DFT results

formula & space group & system & method & remark & result \\
\hline
tetragonal Na5Nd4Ge4O16F & I-4, no. 82 & - & DFT-r2SCAN & - & powder d 0.27 pm/V; largest d with pump and harmonic polarised alike 0.37 pm/V; Miller ratio 0.026 pm/V \\
cubic NbRu2Mn & Fm-3m, no. 225 & - & DFT-PBEsol & - & net magnetic moment 1.01 μB per atom \\
tetragonal GeO2(110)/fluorite ThO2(110) interface & - & - & r²SCAN+rVV10 with HSE06 band edges & - & valence offset (film less substrate) -3.30 eV; conduction offset (film less substrate) -5.58 eV \\
tetragonal Sr2RuAgN & P4/mmm, no. 123 & - & DFT-r2SCAN & - & absorption of a small sphere in water (400 to 700 nm) 30 μm²/μm³; absorption of a small sphere in water (700 to 1350 nm) 7.2 μm²/μm³ \\
monoclinic AgCuCrF6 & C2/c, no. 15 & - & r²SCAN+U & - & vibrational free energy (50 K) 49 meV/atom; vibrational free energy (100 K) 46 meV/atom; vibrational free energy (200 K) 31 meV/atom; vibrational free energy (298 K) 8 meV/atom; vibrational free energy (600 K) -103 meV/atom; vibrational free energy (1000 K) -307 meV/atom \\
monoclinic Zr2Nb2C3 & C2/m, no. 12 & - & DFT-r2SCAN & - & formation energy -0.84 eV per atom \\
CaSc2TiO6 & R3 & O vacancy, site 9b at 0.08 0.71 0.28, in the growth that favours it most & r²SCAN with HSE06 band edges & further charges may be stable & formation energy with Fermi level in mid gap -1.10 eV \\
hexagonal BaMgGe & P63/mmc, no. 194 & - & DFT-r2SCAN & - & electron density of states mass 0.87 m_e; effective density of conduction states at 300 K 2e+19 per cm³; distance to the next conduction band 0.02 eV; hole mass 0.29 m_e; hole density of states mass 0.48 m_e; effective density of valence states at 300 K 8.2e+18 per cm³ \\